DFT-r2SCAN run on NbV5Sb2 in P-4m2 (remark: metallic, and in good metals electrons carry most of the heat) finished: bulk over shear modulus = 2.17, longitudinal sound speed = 6.10 km/s, transverse sound speed = 3.26 km/s, mean sound speed = 3.64 km/s, Debye temperature = 435 K, minimum lattice thermal conductivity = 1.1 W/(m K)
PET-MAD-S 1.6+D3(BJ) (machine-learned potential) run on ordered Cd0.5Hg0.5Se in Cm, ε_biax = -1.5% in the (001) plane finished: volume = 28.5 Å³/atom
DFT-r2SCAN run on alpha-pentatantalum trisilicide in I4/mcm finished: resistivity times mean free path along worst axis = 28.2 ×10⁻¹⁶ Ω m²
r2SCAN+U run on Sr2CoTeO6 in P21/c, temp. 300 K finished: lattice thermal conductivity (a) = 2.8 W/(m K), lattice thermal conductivity (b) = 2.7 W/(m K), lattice thermal conductivity (c) = 2.7 W/(m K)
DFT-r2SCAN run on Nb6RhGa in Pm-3 finished: field gradient Vzz (Nb) = 8.48 ×10²¹ V/m², field gradient's asymmetry (Nb) = 0.84, quadrupole coupling size (Nb) = 65.6 MHz, highest NQR line (Nb) = 10.3 MHz, field gradient Vzz (Rh) = 0.00 ×10²¹ V/m², field gradient Vzz (Ga) = 0.00 ×10²¹ V/m²
DFT-r2SCAN run on Na3RuO4 in P2/c finished: bulk modulus = 80 GPa
DFT-r2SCAN run on Ca7CuPt2O12 in C2 finished: elastic constant (C44) = 46.3 GPa, elastic constant (C55) = 65.9 GPa, elastic constant (C66) = 62.3 GPa, elastic constant (C15) = 27.4 GPa, elastic constant (C25) = -2.7 GPa, elastic constant (C35) = 9.1 GPa
r2SCAN+D3(BJ)-ATM run on MgRh3In2 in P-3m1, (10-10)-oriented surface, film thickness 15.5 Å finished: work function = 4.35 eV
DFT-r2SCAN run on La6NiSn2 in P-62m finished: log moment slope with log volume = 4.60, hydrostatic bulk modulus = 41.5 GPa
DFT-HSE06 run on ordered Cd0.5Zn0.5Se0.5Te0.5 in I212121, V_Te^{0} center (site 1 of 2), 32-atom supercell, elemental reference states finished: defect formation energy = 3.09 eV
DFT-r2SCAN run on Ag2BiO4 in I41/a finished: energy of formation = -0.55 eV/atom
DFT-HSE06 run on MgScRhPt in P42/mmc finished: computed band gap = 0.00 eV